Formula & Symmetry & Method & Result \\
\hline
tetragonal hafnium niobium telluride Hf$_2$NbTe & P4/mmm & r²SCAN & absolute value of the nuclear quadrupole coupling constant of niobium 132 MHz; highest zero-field quadrupole resonance frequency of the Nb nuclei 21.9 MHz; main component V$_{zz}$ of the EFG tensor at Te 18.4 ×10²¹ V/m²; tellurium electric field gradient (EFG) asymmetry parameter 0.00 \\
Pd2AuSb & P4/mmm & r²SCAN & absolute value of the nuclear quadrupole coupling constant of antimony 23.3 MHz; highest zero-field quadrupole resonance frequency of the Sb nuclei 7.00 MHz \\
Ca2MgPt3Ga4 & P-4m2 & r²SCAN & absolute value of the nuclear quadrupole coupling constant of magnesium 2.49 MHz; highest zero-field quadrupole resonance frequency of the Mg nuclei 0.748 MHz \\
CaTi2TeO8 & C2/m & r²SCAN & absolute value of the nuclear quadrupole coupling constant of titanium 33.1 MHz; highest zero-field quadrupole resonance frequency of the Ti nuclei 7.04 MHz; main component V$_{zz}$ of the EFG tensor at Te -5.63 ×10²¹ V/m²; tellurium electric field gradient (EFG) asymmetry parameter 0.62 \\
tetragonal Ta-Nb-Ni-Pd compound TaNbNiPd & P4mm & r²SCAN & absolute value of the nuclear quadrupole coupling constant of niobium 14.7 MHz; highest zero-field quadrupole resonance frequency of the Nb nuclei 2.44 MHz; main component V$_{zz}$ of the EFG tensor at Ni -3.82 ×10²¹ V/m²; nickel electric field gradient (EFG) asymmetry parameter 0.00; absolute value of the nuclear quadrupole coupling constant of nickel 15.0 MHz; highest zero-field quadrupole resonance frequency of the Ni nuclei 7.49 MHz \\
tetragonal strontium iridium copper germanide Sr$_2$Ir$_3$CuGe$_4$ & P$\bar{4}$m2 & r²SCAN & absolute value of the nuclear quadrupole coupling constant of copper 20.4 MHz; highest zero-field quadrupole resonance frequency of the Cu nuclei 10.2 MHz \\
tetragonal Ba-Ca-Y-Pd compound BaCa$_2$YPd & P4/mmm & r²SCAN & absolute value of the nuclear quadrupole coupling constant of calcium 5.17 MHz; highest zero-field quadrupole resonance frequency of the Ca nuclei 1.11 MHz; main component V$_{zz}$ of the EFG tensor at Y -8.72 ×10²¹ V/m²; yttrium electric field gradient (EFG) asymmetry parameter 0.00; main component V$_{zz}$ of the EFG tensor at Pd 15.2 ×10²¹ V/m²; palladium electric field gradient (EFG) asymmetry parameter 0.00 \\
monoclinic Ba$_2$Co$_2$P$_2$N & C2/m & r²SCAN & absolute value of the nuclear quadrupole coupling constant of nitrogen 0.588 MHz; highest zero-field quadrupole resonance frequency of the N nuclei 0.580 MHz \\
monoclinic titanium molybdenum carbide Ti$_2$Mo$_2$C$_3$ & C2/m & r²SCAN & absolute value of the nuclear quadrupole coupling constant of molybdenum 1.11 MHz; highest zero-field quadrupole resonance frequency of the Mo nuclei 0.322 MHz \\
BaAuZn2P & I4mm & r²SCAN & absolute value of the nuclear quadrupole coupling constant of zinc 8.05 MHz; highest zero-field quadrupole resonance frequency of the Zn nuclei 2.37 MHz; main component V$_{zz}$ of the EFG tensor at P 2.49 ×10²¹ V/m²; phosphorus electric field gradient (EFG) asymmetry parameter 0.00 \\
Ca2MgRuO6 & P21/c & r²SCAN & absolute value of the nuclear quadrupole coupling constant of magnesium 1.56 MHz; highest zero-field quadrupole resonance frequency of the Mg nuclei 0.425 MHz; main component V$_{zz}$ of the EFG tensor at Ru -4.36 ×10²¹ V/m²; ruthenium electric field gradient (EFG) asymmetry parameter 0.59; absolute value of the nuclear quadrupole coupling constant of ruthenium 48.5 MHz; highest zero-field quadrupole resonance frequency of the Ru nuclei 13.7 MHz \\
monoclinic lithium thallium gallium iodide LiTl$_3$Ga$_2$I$_6$ & C2/m & r2SCAN+rVV10 & absolute value of the nuclear quadrupole coupling constant of gallium 1.86 MHz; highest zero-field quadrupole resonance frequency of the Ga nuclei 0.966 MHz \\
rhombohedral copper zinc phosphide CuZnP & R3m & r²SCAN & absolute value of the nuclear quadrupole coupling constant of zinc 10.2 MHz; highest zero-field quadrupole resonance frequency of the Zn nuclei 3.06 MHz; main component V$_{zz}$ of the EFG tensor at P 0.24 ×10²¹ V/m²; phosphorus electric field gradient (EFG) asymmetry parameter 0.03 \\
monoclinic NaCr(SeO$_4$)$_2$ & C2/m & r²SCAN & absolute value of the nuclear quadrupole coupling constant of chromium 6.09 MHz; highest zero-field quadrupole resonance frequency of the Cr nuclei 3.15 MHz; main component V$_{zz}$ of the EFG tensor at Se -6.28 ×10²¹ V/m²; selenium electric field gradient (EFG) asymmetry parameter 0.29 \\
LaOs2B2 & Fddd & r²SCAN & absolute value of the nuclear quadrupole coupling constant of boron 1.20 MHz; highest zero-field quadrupole resonance frequency of the B nuclei 0.659 MHz \\
CsIn2Sn2Br7 & Imm2 & r2SCAN+rVV10 & absolute value of the nuclear quadrupole coupling constant of indium 82.2 MHz; highest zero-field quadrupole resonance frequency of the In nuclei 13.2 MHz; main component V$_{zz}$ of the EFG tensor at Sn -9.23 ×10²¹ V/m²; tin electric field gradient (EFG) asymmetry parameter 0.30 \\
ZrMnAl2 & Cmcm & r²SCAN & absolute value of the nuclear quadrupole coupling constant of manganese 27.2 MHz; highest zero-field quadrupole resonance frequency of the Mn nuclei 7.24 MHz; main component V$_{zz}$ of the EFG tensor at Al 1.68 ×10²¹ V/m²; aluminum electric field gradient (EFG) asymmetry parameter 0.11; absolute value of the nuclear quadrupole coupling constant of aluminum 5.95 MHz; highest zero-field quadrupole resonance frequency of the Al nuclei 1.78 MHz \\
monoclinic cobalt titanium iodide CoTiI$_6$ & C2/m & r2SCAN+U+rVV10 & absolute value of the nuclear quadrupole coupling constant of titanium 2.54 MHz; highest zero-field quadrupole resonance frequency of the Ti nuclei 0.487 MHz \\
tetragonal Nb-V-Pd compound Nb$_6$VPd & I4/mmm & r²SCAN & absolute value of the nuclear quadrupole coupling constant of palladium 23.7 MHz; highest zero-field quadrupole resonance frequency of the Pd nuclei 7.11 MHz \\
triclinic C$_3$H$_{10}$ClN$_3$S & P$\bar{1}$ & r2SCAN+rVV10 & absolute value of the nuclear quadrupole coupling constant of chlorine 3.09 MHz; highest zero-field quadrupole resonance frequency of the Cl nuclei 1.73 MHz \\
orthorhombic rubidium gadolinium manganese telluride RbGdMnTe$_3$ & Cmcm & r2SCAN+rVV10 & absolute value of the nuclear quadrupole coupling constant of gadolinium 168 MHz; highest zero-field quadrupole resonance frequency of the Gd nuclei 84.3 MHz; main component V$_{zz}$ of the EFG tensor at Mn -2.42 ×10²¹ V/m²; manganese electric field gradient (EFG) asymmetry parameter 0.19; absolute value of the nuclear quadrupole coupling constant of manganese 19.3 MHz; highest zero-field quadrupole resonance frequency of the Mn nuclei 5.75 MHz \\
tetragonal Hf-Ni-Rh-Zn compound HfNiRhZn & I$\bar{4}$m2 & r²SCAN & absolute value of the nuclear quadrupole coupling constant of zinc 3.74 MHz; highest zero-field quadrupole resonance frequency of the Zn nuclei 1.12 MHz \\
rhombohedral rubidium sodium aluminum bromide RbNaAl$_2$Br$_8$ & R$\bar{3}$ & r2SCAN+rVV10 & absolute value of the nuclear quadrupole coupling constant of sodium 0.207 MHz; highest zero-field quadrupole resonance frequency of the Na nuclei 0.104 MHz; main component V$_{zz}$ of the EFG tensor at Al -0.16 ×10²¹ V/m²; aluminum electric field gradient (EFG) asymmetry parameter 0.00; absolute value of the nuclear quadrupole coupling constant of aluminum 0.566 MHz; highest zero-field quadrupole resonance frequency of the Al nuclei 0.170 MHz \\
tetragonal K$_2$VBr$_2$Cl$_4$ & I4/m & r2SCAN+U+rVV10 & absolute value of the nuclear quadrupole coupling constant of vanadium 10.2 MHz; highest zero-field quadrupole resonance frequency of the V nuclei 2.11 MHz; main component V$_{zz}$ of the EFG tensor at Br 24.1 ×10²¹ V/m²; bromine electric field gradient (EFG) asymmetry parameter 0.24; absolute value of the nuclear quadrupole coupling constant of bromine 180 MHz; highest zero-field quadrupole resonance frequency of the Br nuclei 91.0 MHz \\
Ni2MnF6 & P-31m & r2SCAN+U & absolute value of the nuclear quadrupole coupling constant of manganese 0.657 MHz; highest zero-field quadrupole resonance frequency of the Mn nuclei 0.197 MHz; main component V$_{zz}$ of the EFG tensor at F -8.30 ×10²¹ V/m²; fluorine electric field gradient (EFG) asymmetry parameter 0.36 \\
MnCr2Te6 & C2/m & r2SCAN+rVV10 & absolute value of the nuclear quadrupole coupling constant of chromium 0.373 MHz; highest zero-field quadrupole resonance frequency of the Cr nuclei 0.202 MHz \\
orthorhombic SrSb$_2$Te$_4$ & Cmcm & r2SCAN+rVV10 & absolute value of the nuclear quadrupole coupling constant of antimony 55.9 MHz; highest zero-field quadrupole resonance frequency of the Sb nuclei 16.8 MHz \\
tetragonal SrMgAsH & P4/nmm & r²SCAN & absolute value of the nuclear quadrupole coupling constant of magnesium 1.02 MHz; highest zero-field quadrupole resonance frequency of the Mg nuclei 0.307 MHz; main component V$_{zz}$ of the EFG tensor at As 1.43 ×10²¹ V/m²; arsenic electric field gradient (EFG) asymmetry parameter 0.00; absolute value of the nuclear quadrupole coupling constant of arsenic 10.7 MHz; highest zero-field quadrupole resonance frequency of the As nuclei 5.37 MHz \\
tetragonal MnCrGeO$_6$ & P4$_2$nm & r2SCAN+U & absolute value of the nuclear quadrupole coupling constant of chromium 34.5 MHz; highest zero-field quadrupole resonance frequency of the Cr nuclei 17.4 MHz; main component V$_{zz}$ of the EFG tensor at Ge -2.04 ×10²¹ V/m²; germanium electric field gradient (EFG) asymmetry parameter 0.28; absolute value of the nuclear quadrupole coupling constant of germanium 9.65 MHz; highest zero-field quadrupole resonance frequency of the Ge nuclei 1.60 MHz \\
hexagonal ordered Sr$_{0.5}$Ca$_{0.5}$Pt & P$\bar{6}$m2 & r²SCAN & absolute value of the nuclear quadrupole coupling constant of calcium 2.66 MHz; highest zero-field quadrupole resonance frequency of the Ca nuclei 0.569 MHz \\